Simulation summary

DFT-r2SCAN run on tetragonal Fe1 Mo1 Nb4 (space group P4/mmm) finished: E above hull = 39 meV/atom, atomization energy per atom = 6.02 eV atom⁻¹, N(E_F) = 0.67 per eV per atom, unrenormalized Sommerfeld coefficient γ_0 = 9.54 mJ/(mol K²), calculated density = 8.77 g/cm^3
DFT-r2SCAN run on monoclinic Ca4 Ge5 Si2 (space group P2/m) finished: E above hull = 67 meV/atom, atomization energy per atom = 3.87 eV atom⁻¹, N(E_F) = 0.37 per eV per atom, unrenormalized Sommerfeld coefficient γ_0 = 9.6 mJ/(mol K²), calculated density = 3.92 g/cm^3
DFT-r2SCAN run on Ti2Fe3Al (space group P63/mmc) finished: E above hull = 0.0 meV/atom, atomization energy per atom = 4.80 eV atom⁻¹, N(E_F) = 0.44 per eV per atom, unrenormalized Sommerfeld coefficient γ_0 = 6.30 mJ/(mol K²), calculated density = 5.94 g/cm^3
DFT-r2SCAN run on Ti4Co5Zn (space group P4/mmm) finished: E above hull = 20 meV/atom, atomization energy per atom = 4.74 eV atom⁻¹, N(E_F) = 0.48 per eV per atom, unrenormalized Sommerfeld coefficient γ_0 = 11.4 mJ/(mol K²), calculated density = 7.06 g/cm^3
DFT-r2SCAN run on orthorhombic Ge2 Hf3 Rh4 Si2 (space group Immm) finished: E above hull = 4 meV/atom, atomization energy per atom = 6.24 eV atom⁻¹, N(E_F) = 0.43 per eV per atom, unrenormalized Sommerfeld coefficient γ_0 = 11.1 mJ/(mol K²), calculated density = 11.02 g/cm^3, energy of formation including the spin-orbit interaction = -0.967 eV atom⁻¹
r²SCAN+rVV10 run on orthorhombic Bi1 Pd1 Te1 (space group Pmn2₁) finished: E above hull = 19 meV/atom, atomization energy per atom = 3.51 eV atom⁻¹, N(E_F) = 0.52 per eV per atom, unrenormalized Sommerfeld coefficient γ_0 = 3.69 mJ/(mol K²), calculated density = 9.46 g/cm^3, energy of formation including the spin-orbit interaction = -0.312 eV atom⁻¹ [observed: Bi1 Pd1 Te1 (michenerite, P213): density = 10 g/cm³ (calculated from X-ray cell)]
r²SCAN+rVV10 run on orthorhombic Au1 Ba2 S5 U1 (space group Cmc2₁) finished: E above hull = 26 meV/atom, atomization energy per atom = 5.03 eV atom⁻¹, N(E_F) = 0.35 per eV per atom, unrenormalized Sommerfeld coefficient γ_0 = 7.47 mJ/(mol K²), calculated density = 6.23 g/cm^3, energy of formation including the spin-orbit interaction = -1.744 eV atom⁻¹
DFT-r2SCAN run on La2RhZn6 (space group P-3m1) finished: E above hull = 98 meV/atom, atomization energy per atom = 2.85 eV atom⁻¹, N(E_F) = 0.61 per eV per atom, unrenormalized Sommerfeld coefficient γ_0 = 12.96 mJ/(mol K²), calculated density = 7.44 g/cm^3
DFT-r2SCAN run on tetragonal Fe1 Nb2 W1 (space group P4/mmm) finished: E above hull = 77 meV/atom, atomization energy per atom = 6.34 eV atom⁻¹, N(E_F) = 0.71 per eV per atom, unrenormalized Sommerfeld coefficient γ_0 = 6.72 mJ/(mol K²), calculated density = 11.11 g/cm^3, energy of formation including the spin-orbit interaction = 0.040 eV atom⁻¹
DFT-r2SCAN run on TmFe6Ga6 (space group Immm) finished: E above hull = 0.0 meV/atom, N(E_F) = 0.39 per eV per atom, unrenormalized Sommerfeld coefficient γ_0 = 12.1 mJ/(mol K²), calculated density = 8.38 g/cm^3, non-4f contribution to the total magnetic moment = 13.04 μB per formula unit
DFT-r2SCAN run on Sc4Pd2CuIn (space group R-3m) finished: E above hull = 38 meV/atom, atomization energy per atom = 4.46 eV atom⁻¹, N(E_F) = 0.60 per eV per atom, unrenormalized Sommerfeld coefficient γ_0 = 11.28 mJ/(mol K²), calculated density = 6.32 g/cm^3
DFT-r2SCAN run on Mg2Cu3Ga (space group P63/mmc) finished: E above hull = 0.0 meV/atom, atomization energy per atom = 3.23 eV atom⁻¹, N(E_F) = 0.25 per eV per atom, unrenormalized Sommerfeld coefficient γ_0 = 3.54 mJ/(mol K²), calculated density = 5.90 g/cm^3